Simulation summary

GGA-PBEsol gives Ga₃AsSb₂ [P3m1] a unit cell volume of 159.5 Å³ and a number of formula units Z of 1.

LDA gives MgTaZn [P4/nmm] a unit cell volume (Z = 2) of 100.0 Å³.

optB88-vdW predicts that TaW3 [P2/m] has a unit cell volume of 66.01 Å³ and a number of atoms in the cell of 4.

r²SCAN+rVV10 predicts that GaGdI [P-3m1] has a unit cell volume of 174.9 Å³ and a number of formula units Z of 2.

r²SCAN+rVV10 predicts that PdTeBr [P2₁/m] has a unit cell volume of 146.5 Å³ and a number of formula units Z of 2.

r²SCAN+U gives VZn₂O₄ [Imma] a unit cell volume of 295.7 Å³, a number of formula units Z of 4 and a volume per atom of 10.56 Å³.

r²SCAN+rVV10 predicts that MgSb₂Te₄ [Fd-3m] has a unit cell volume of 1936 Å³, a number of atoms in the cell of 56 and a volume per atom of 34.57 Å³.

r²SCAN predicts that NiScSi [Pnma] has a unit cell volume of 176.8 Å³ and a number of formula units Z of 4.

MACE-MPA-0 (machine-learned potential) gives Sc₆SiC [P2/m] a unit cell volume (Z = 1) of 174.1 Å³.

GGA-PBEsol gives PdPtFe₂ [Pmmm] a unit cell volume (Z = 1) of 53.27 Å³ and a volume per atom of 13.32 Å³.

HSE06+D3 predicts that chalcopyrite SnMgAs₂ has a unit cell volume (16 atoms) of 423.2 Å³.

LDA+SOC gives In₃Cs₂ [I4/mmm] a unit cell volume (20 atoms) of 735.2 Å³ and a volume per atom of 36.76 Å³.

PET-MAD-S 1.6+D3(BJ) (machine-learned potential) predicts that cubic strontium tin oxide has a unit cell volume of 66.41 Å³ and a number of atoms in the cell of 5.

r²SCAN+D3(BJ)-ATM predicts that Na2YBiSe4 [P2/m] has a unit cell volume of 206.3 Å³ and a number of formula units Z of 1.

r²SCAN predicts that CaAlSiH [P3m1] has a unit cell volume of 69.76 Å³ and a number of formula units Z of 1.

rVV10 predicts that Mn3FeNi4 [P4/mmm] has a unit cell volume of 98.25 Å³, a number of atoms in the cell of 8 and a volume per atom of 12.28 Å³.

revTPSS gives Al₂YLuO₆ [Fm-3m] a unit cell volume of 396.5 Å³ and a number of formula units Z of 4.

r²SCAN gives Rh₂MnH [I-4m2] a unit cell volume (Z = 2) of 89.36 Å³ and a volume per atom of 11.17 Å³.

MACE-MPA-0+D3(BJ) (machine-learned potential) predicts that YTaO4 [I-4m2] has a unit cell volume (12 atoms) of 179.6 Å³.

rMS-RPBEl predicts that Ni₄CrY [F-43m] has a unit cell volume (Z = 4) of 330.5 Å³ and a volume per atom of 13.77 Å³.

GGA-PBE gives IrWO5 [Amm2] a unit cell volume (14 atoms) of 187.8 Å³ and a volume per atom of 13.41 Å³.

r²SCAN predicts that CaMnN [P42/mmc] has a unit cell volume (Z = 2) of 96.72 Å³ and a volume per atom of 16.12 Å³.

HSE gives MgZnSn2As4 [Pc] a unit cell volume of 425.7 Å³ and a number of formula units Z of 2.

GGA-PBEsol predicts that Ti₂HfC₃ [P3m1] has a unit cell volume (12 atoms) of 153.4 Å³.